crystal	symmetry	functional	remark	result
Sn₃Zr₅Sb	P6₃/mcm	r²SCAN	-	volume of the unit cell (Z = 2) 403.2 Å³; volume per atom 22.40 Å³
Al₆In₄TiHf	I4̄2m	r²SCAN+D3(BJ)-ATM	-	unit cell volume 467.3 Å³; number of atoms in the cell 24
YBiO₂Te	I4mm	r²SCAN	-	unit cell volume (10 atoms) 197.0 Å³; volume per atom 19.70 Å³
PdCuSe₂	Pmna	r²SCAN	-	unit cell volume (8 atoms) 171.2 Å³
AlY₃Si₆N₈O₆	Cm	MACE-MPA-0 (machine-learned potential)	-	unit cell volume 561.8 Å³; number of formula units Z 2
MoMg₃O₆	R3̄	r²SCAN	-	volume of the conventional unit cell (hexagonal axes) 649.2 Å³; number of formula units Z 6
LiVO3	P-1	r²SCAN+U	-	unit cell volume 243.6 Å³; number of atoms in the cell 20
hcp Tm	-	r²SCAN	-	cell volume V (2 atoms) 60.98 Å³; volume per atom 30.49 Å³
GaTlTe₂	I4/mcm	HSE06	-	cell volume 508.0 Å³; number of formula units Z 4; volume per atom 31.75 Å³
ZrGa2	Cmmm	r²SCAN	-	volume of the conventional unit cell (12 atoms) 212.5 Å³
Mn3S2Te	P3m1	PBE	not the ground state	unit-cell volume (6 atoms) 149.8 Å³; volume per atom 24.96 Å³
BiZnSrH	P4/nmm	r²SCAN+rVV10	-	volume of the conventional unit cell 175.6 Å³; number of atoms in the cell 8
Zn₂SnSe₂Te	P3m1	LDA	doubtful: it relaxed to a cell whose proportions differ from the given one's by over 8%	unit cell volume (6 atoms) 130.4 Å³
MnWO₄	Cmmm	r²SCAN	-	cell volume (12 atoms) 134.2 Å³; volume per atom 11.18 Å³
WMoAl10	P312	EAM (force field)	-	cell volume 203.7 Å³; number of formula units Z 1
CuAu-ordered InGaP2	P-4m2	LDA	-	unit cell volume 88.04 Å³; number of atoms in the cell 4